DFT results

We ran DFT (r2SCAN) on LaGaO3 (lanthanum gallium oxide) in Pm-3m, cubic and found that its Froehlich coupling parameter of the electron polaron is 2.45, its electron polaron binding energy Ep is 148 meV, its electron polaron effective mass is 1.0 m0, its hole–LO-phonon Fröhlich coupling αh is 4.49 and its polaronic binding energy of a hole is 280 meV.